We ran r2SCAN on intermetallic MnCo4Al5 in P4/mmm and found that its average partial charge on manganese by Bader partitioning is -0.78 e, its average partial charge on cobalt by Bader partitioning is -2.09 e and its average partial charge on aluminum by Bader partitioning is 1.83 e. We ran r2SCAN+U on LiCoPO4 in C2/c and found that its average partial charge on lithium by Bader partitioning is 0.91 e, its average partial charge on cobalt by Bader partitioning is 1.48 e, its average partial charge on phosphorus by Bader partitioning is 3.87 e and its average partial charge on oxygen by Bader partitioning is -1.56 e. We ran r2SCAN on the hafnium selenide Hf2Se3 in C2/c and found that its average partial charge on hafnium by Bader partitioning is 1.86 e and its average partial charge on selenium by Bader partitioning is -1.24 e. When τ1-Fe3Al3Si2 is calculated with r2SCAN, the average partial charge on iron by Bader partitioning is -1.60 e, the average partial charge on aluminum by Bader partitioning is 1.73 e and the average partial charge on silicon by Bader partitioning is -0.20 e. When the magnesium rhodium fluoride MgRhF5 in C2/c is calculated with r2SCAN, the average partial charge on magnesium by Bader partitioning is 1.80 e, the average partial charge on rhodium by Bader partitioning is 1.70 e and the average partial charge on fluorine by Bader partitioning is -0.70 e. We ran r2SCAN on Pt6CuZn10 in P-31m and found that its average partial charge on platinum by Bader partitioning is -0.94 e, its average partial charge on copper by Bader partitioning is 0.26 e and its average partial charge on zinc by Bader partitioning is 0.54 e. We ran r2SCAN on Ag3Sn in P-6m2 and found that its average partial charge on silver by Bader partitioning is -0.03 e and its average partial charge on tin by Bader partitioning is 0.09 e. We ran r2SCAN+rVV10 on BaGdAgSeS2 in Cmcm and found that its average partial charge on silver by Bader partitioning is 0.17 e, its average partial charge on barium by Bader partitioning is 1.49 e, its average partial charge on gadolinium by Bader partitioning is 1.90 e, its average partial charge on selenium by Bader partitioning is -1.09 e and its average partial charge on sulfur by Bader partitioning is -1.23 e. When Rb2UPuS4 in P2/m is calculated with r2SCAN+rVV10, the average partial charge on rubidium by Bader partitioning is 0.79 e, the average partial charge on uranium by Bader partitioning is 1.97 e, the average partial charge on plutonium by Bader partitioning is 1.76 e and the average partial charge on sulfur by Bader partitioning is -1.33 e. We ran r2SCAN+rVV10 on the cesium europium chloride Cs3Eu2Cl7 in I4/mmm and found that its average partial charge on cesium by Bader partitioning is 0.88 e, its average partial charge on europium by Bader partitioning is 1.56 e and its average partial charge on chlorine by Bader partitioning is -0.83 e. We ran r2SCAN+rVV10 on C30H18N10PtS6 in P-1 and found that its average partial charge on platinum by Bader partitioning is 0.54 e, its average partial charge on carbon by Bader partitioning is 0.26 e, its average partial charge on nitrogen by Bader partitioning is -1.30 e, its average partial charge on hydrogen by Bader partitioning is 0.15 e and its average partial charge on sulfur by Bader partitioning is 0.31 e. We ran r2SCAN on Ru in P63/mmc and found that its average partial charge on ruthenium by Bader partitioning is 0.00 e. We ran r2SCAN on HfRhBi in F-43m and found that its average partial charge on hafnium by Bader partitioning is 1.66 e, its average partial charge on rhodium by Bader partitioning is -1.39 e and its average partial charge on bismuth by Bader partitioning is -0.27 e. When intermetallic YAgZnGa2 in I-4m2 is calculated with r2SCAN, the average partial charge on yttrium by Bader partitioning is 1.69 e, the average partial charge on silver by Bader partitioning is -0.61 e, the average partial charge on zinc by Bader partitioning is -0.07 e and the average partial charge on gallium by Bader partitioning is -0.50 e. We ran r2SCAN+rVV10 on AuSH in Aem2 and found that its average partial charge on gold by Bader partitioning is 0.13 e, its average partial charge on hydrogen by Bader partitioning is 0.08 e and its average partial charge on sulfur by Bader partitioning is -0.21 e. We ran r2SCAN on the yttrium palladium tin germanide Y3PdSn3Ge2 in P-62m and found that its average partial charge on yttrium by Bader partitioning is 1.62 e, its average partial charge on palladium by Bader partitioning is -1.00 e, its average partial charge on tin by Bader partitioning is -0.36 e and its average partial charge on germanium by Bader partitioning is -1.39 e. We ran r2SCAN+rVV10 on SiCl3F in Pnma and found that its average partial charge on silicon by Bader partitioning is 3.12 e, its average partial charge on chlorine by Bader partitioning is -0.75 e and its average partial charge on fluorine by Bader partitioning is -0.87 e. We ran r2SCAN on ThRu4Sb12 in Im-3 and found that its average partial charge on thorium by Bader partitioning is 1.82 e, its average partial charge on ruthenium by Bader partitioning is -0.55 e and its average partial charge on antimony by Bader partitioning is 0.03 e. When CsCrUO6(OH)·H2O in P21/c is calculated with r2SCAN, the average partial charge on cesium by Bader partitioning is 0.93 e, the average partial charge on chromium by Bader partitioning is 2.21 e, the average partial charge on uranium by Bader partitioning is 3.10 e, the average partial charge on oxygen by Bader partitioning is -1.01 e and the average partial charge on hydrogen by Bader partitioning is 0.61 e. When Na3BiO3 in I-43m is calculated with r2SCAN, the average partial charge on sodium by Bader partitioning is 0.86 e, the average partial charge on bismuth by Bader partitioning is 1.51 e and the average partial charge on oxygen by Bader partitioning is -1.37 e. When the strontium nickel phosphide Sr2NiP2 in C2/m is calculated with r2SCAN, the average partial charge on strontium by Bader partitioning is 1.38 e, the average partial charge on nickel by Bader partitioning is -0.25 e and the average partial charge on phosphorus by Bader partitioning is -1.26 e. When 2H-SnS2 is calculated with r2SCAN+rVV10, the average partial charge on tin by Bader partitioning is 1.69 e and the average partial charge on sulfur by Bader partitioning is -0.84 e. We ran r2SCAN on La3Cu4P4O2 in I4/mmm and found that its average partial charge on lanthanum by Bader partitioning is 1.87 e, its average partial charge on copper by Bader partitioning is 0.20 e, its average partial charge on phosphorus by Bader partitioning is -0.93 e and its average partial charge on oxygen by Bader partitioning is -1.34 e. When LaPuN2I in P21/m is calculated with r2SCAN, the average partial charge on lanthanum by Bader partitioning is 1.87 e, the average partial charge on plutonium by Bader partitioning is 1.97 e, the average partial charge on nitrogen by Bader partitioning is -1.55 e and the average partial charge on iodine by Bader partitioning is -0.75 e. We ran r2SCAN on intermetallic Zr2RuCu in P4/mmm and found that its average partial charge on zirconium by Bader partitioning is 1.42 e, its average partial charge on ruthenium by Bader partitioning is -1.78 e and its average partial charge on copper by Bader partitioning is -1.06 e. When the aluminum oxide Al2O3 in C2/m is calculated with r2SCAN, the average partial charge on aluminum by Bader partitioning is 2.58 e and the average partial charge on oxygen by Bader partitioning is -1.72 e. We ran r2SCAN+rVV10 on TlGaGeTe3 in Cmcm and found that its average partial charge on thallium by Bader partitioning is 0.48 e, its average partial charge on gallium by Bader partitioning is 0.64 e, its average partial charge on germanium by Bader partitioning is 0.48 e and its average partial charge on tellurium by Bader partitioning is -0.53 e. We ran r2SCAN on intermetallic YRu2Zn20 in Fd-3m and found that its average partial charge on yttrium by Bader partitioning is 1.56 e, its average partial charge on ruthenium by Bader partitioning is -0.82 e and its average partial charge on zinc by Bader partitioning is 0.00 e. We ran r2SCAN+rVV10 on C12H9Br2NO2S in P-1 and found that its average partial charge on carbon by Bader partitioning is 0.00 e, its average partial charge on hydrogen by Bader partitioning is 0.13 e, its average partial charge on oxygen by Bader partitioning is -1.39 e, its average partial charge on nitrogen by Bader partitioning is -1.42 e, its average partial charge on sulfur by Bader partitioning is 3.15 e and its average partial charge on bromine by Bader partitioning is -0.07 e. When Mg2TaIr3 in Cmmm is calculated with r2SCAN, the average partial charge on magnesium by Bader partitioning is 1.62 e, the average partial charge on tantalum by Bader partitioning is 1.70 e and the average partial charge on iridium by Bader partitioning is -1.65 e. When intermetallic Sc3Ir4Ga in Pmmm is calculated with r2SCAN, the average partial charge on scandium by Bader partitioning is 1.63 e, the average partial charge on iridium by Bader partitioning is -1.39 e and the average partial charge on gallium by Bader partitioning is 0.66 e. We ran r2SCAN on intermetallic Nb4Mn2In5 in P2/m and found that its average partial charge on niobium by Bader partitioning is 0.66 e, its average partial charge on manganese by Bader partitioning is -0.59 e and its average partial charge on indium by Bader partitioning is -0.29 e.